First-principles data

Formula, Symmetry, System, Functional, Remark, Result
HgBeS2, Pna21, "Hg vacancy, in the growth that favours it most", r²SCAN with HSE06 band edges, further charges may be stable, formation energy with Fermi level at valence band top (charge +4) 0.56 eV; formation energy with Fermi level at valence band top (charge +2) 0.56 eV; formation energy with Fermi level at valence band top (charge 0) 2.16 eV; formation energy with Fermi level at valence band top (charge -1) 2.89 eV; formation energy with Fermi level at valence band top (charge -2) 3.68 eV
Al4 Cd1 S1 Sb4, "R3m, no. 160", "Al-on-Cd antisite defect, defect formation energy minimized over growth conditions", r²SCAN+rVV10 with HSE06 band edges, -, formation energy with Fermi level at valence band top (charge +1) -0.04 eV; formation energy with Fermi level at valence band top (charge 0) 1.28 eV; formation energy with Fermi level at valence band top (charge -1) 2.98 eV
In1 La1 O4 Sr1, "Pca21, no. 29", "Zr-for-La substitution, defect formation energy minimized over growth conditions", r²SCAN with HSE06 band edges, -, formation energy with Fermi level at valence band top (charge +1) -1.39 eV; formation energy with Fermi level at valence band top (charge -1) 6.60 eV
F13 Hf2 Na5, "C2/m, no. 12", "vacant Na site, 4i, frac. coords. 0.16 0 0.43, growth conditions minimizing the defect's E_form", r²SCAN with HSE06 band edges, further charges may be stable, formation energy with Fermi level at valence band top (charge 0) 0.83 eV; formation energy with Fermi level at valence band top (charge -1) 3.60 eV
Cu1 In1 Mg2 S4, "I-42m, no. 121", "Cu-on-Mg antisite defect, defect formation energy minimized over growth conditions", r²SCAN with HSE06 band edges, -, formation energy with Fermi level at valence band top (charge -1) 1.51 eV
As2 Ba1 Sr2, "P-3m1, no. 164", "native Ba interstitial, defect formation energy minimized over growth conditions", r²SCAN+rVV10 with HSE06 band edges, further charges may be stable, formation energy with Fermi level at valence band top (charge +2) -1.15 eV; formation energy with Fermi level at valence band top (charge +1) 0.69 eV; formation energy with Fermi level at valence band top (charge 0) 2.67 eV
wurtzite GaN, "P63mc, no. 186", "Mo at an interstitial site, defect formation energy minimized over growth conditions", r²SCAN with HSE06 band edges, further charges may be stable, formation energy with Fermi level at valence band top (charge +5) 2.27 eV; formation energy with Fermi level at valence band top (charge +4) 2.22 eV; formation energy with Fermi level at valence band top (charge +3) 2.92 eV; formation energy with Fermi level at valence band top (charge +2) 4.46 eV; formation energy with Fermi level at valence band top (charge +1) 6.91 eV
C15H12Br2N2O3, Cc, "S on O's site, site 4a at 0.46 0.21 0.63, in equilibrium with the phases into which the crystal would decompose", r²SCAN+rVV10 with HSE06 band edges, -, formation energy with Fermi level at valence band top (charge 0) 0.10 eV
Ba2B4Se13, P21/c, "Cl on Se's site, site 4e at 0.46 0.23 0.94, in the growth that favours it most", r²SCAN with HSE06 band edges, -, formation energy with Fermi level at valence band top (charge +1) 0.56 eV; formation energy with Fermi level at valence band top (charge 0) 1.30 eV; formation energy with Fermi level at valence band top (charge -1) 2.18 eV
La2 O2 Se1, "P-3m1, no. 164", "H at an interstitial site, defect formation energy minimized over growth conditions", r²SCAN with HSE06 band edges, -, formation energy with Fermi level at valence band top (charge +1) -0.36 eV; formation energy with Fermi level at valence band top (charge -1) 2.90 eV
CaZnO2, Pna21, "Ca vacancy, in the growth that favours it most", r²SCAN with HSE06 band edges, -, formation energy with Fermi level at valence band top (charge +4) 2.31 eV; formation energy with Fermi level at valence band top (charge +2) 2.12 eV; formation energy with Fermi level at valence band top (charge +1) 2.32 eV; formation energy with Fermi level at valence band top (charge -1) 4.05 eV; formation energy with Fermi level at valence band top (charge -2) 5.81 eV
ordered Cd0.25Zn0.75Se, "P-43m, no. 215", "vacant Zn site, defect formation energy minimized over growth conditions", r²SCAN with HSE06 band edges, -, formation energy with Fermi level at valence band top (charge +2) 1.55 eV; formation energy with Fermi level at valence band top (charge 0) 2.27 eV; formation energy with Fermi level at valence band top (charge -1) 2.45 eV; formation energy with Fermi level at valence band top (charge -2) 3.40 eV
Bi6 O20 P4 Sr1, "P-1, no. 2", "native O interstitial, defect formation energy minimized over growth conditions", r²SCAN with HSE06 band edges, -, formation energy with Fermi level at valence band top (charge -2) 7.14 eV
delafossite CuGaO2, "R-3m, no. 166", "Ni-for-Cu substitution, defect formation energy minimized over growth conditions", r²SCAN with HSE06 band edges, -, formation energy with Fermi level at valence band top (charge +1) 0.57 eV; formation energy with Fermi level at valence band top (charge 0) 1.55 eV; formation energy with Fermi level at valence band top (charge -1) 3.69 eV
ordered Mg0.5Cd0.5Te, "Pmc21, no. 26", "Cd-on-Mg antisite defect, defect formation energy minimized over growth conditions", r²SCAN+rVV10 with HSE06 band edges, -, formation energy with Fermi level at valence band top (charge +2) 0.76 eV; formation energy with Fermi level at valence band top (charge 0) 0.01 eV; formation energy with Fermi level at valence band top (charge -1) 3.22 eV
NASICON-type NaHf2(AsO4)3, -, "H at an interstitial site, defect formation energy minimized over growth conditions", r²SCAN with HSE06 band edges, -, formation energy with Fermi level at valence band top (charge +1) -2.13 eV; formation energy with Fermi level at valence band top (charge 0) 1.95 eV; formation energy with Fermi level at valence band top (charge -1) 5.07 eV
Li4 P2 Sr1, "R-3m, no. 166", "Sm-for-Sr substitution, defect formation energy minimized over growth conditions", r²SCAN with HSE06 band edges, -, formation energy with Fermi level at valence band top (charge +1) -0.96 eV; formation energy with Fermi level at valence band top (charge 0) 0.67 eV
Ag1 Nb1 Rb2 S4, "Fddd, no. 70", "native S interstitial, defect formation energy minimized over growth conditions", r²SCAN+rVV10 with HSE06 band edges, further charges may be stable, formation energy with Fermi level at valence band top (charge +2) 0.52 eV; formation energy with Fermi level at valence band top (charge +1) 0.42 eV; formation energy with Fermi level at valence band top (charge 0) 0.78 eV
gamma-Ca3(PO4)2, -, "N-for-O substitution, 18h position, fractional coordinates 0.16, 0.84, 0.57, optimal growth conditions for forming this defect", r²SCAN with HSE06 band edges, further charges may be stable, formation energy with Fermi level at valence band top (charge +3) -1.87 eV; formation energy with Fermi level at valence band top (charge +2) -0.68 eV; formation energy with Fermi level at valence band top (charge 0) 2.26 eV; formation energy with Fermi level at valence band top (charge -1) 4.86 eV
karrooite (MgTi2O5), Cmcm, "interstitial O, in the growth that favours it most", r²SCAN with HSE06 band edges, further charges may be stable, formation energy with Fermi level at valence band top (charge 0) 2.03 eV; formation energy with Fermi level at valence band top (charge -1) 5.78 eV; formation energy with Fermi level at valence band top (charge -2) 8.06 eV
Bi1 O9 Sb3, "P21/m, no. 11", "Cl-for-O substitution, position 2e, fractional coordinates 0.11, 0.25, 0.99, with the crystal's decomposition phases as atomic reservoirs", r²SCAN with HSE06 band edges, further charges may be stable, formation energy with Fermi level at valence band top (charge +1) -0.42 eV
Bi1 Sc1 Te3, "R3m, no. 160", "H at an interstitial site, defect formation energy minimized over growth conditions", r²SCAN+rVV10 with HSE06 band edges, -, formation energy with Fermi level at valence band top (charge +1) 1.21 eV; formation energy with Fermi level at valence band top (charge 0) 2.04 eV; formation energy with Fermi level at valence band top (charge -1) 2.61 eV
Ca2(C2O4)Cl2·2H2O, C2/m, "H vacancy, in equilibrium with the phases into which the crystal would decompose", r²SCAN with HSE06 band edges, -, formation energy with Fermi level at valence band top (charge +1) 1.16 eV; formation energy with Fermi level at valence band top (charge 0) 2.46 eV; formation energy with Fermi level at valence band top (charge -1) 4.35 eV
Dy2ZnS4, Pnma, "Zn vacancy, in the growth that favours it most", r²SCAN with HSE06 band edges, -, formation energy with Fermi level at valence band top (charge -2) 4.03 eV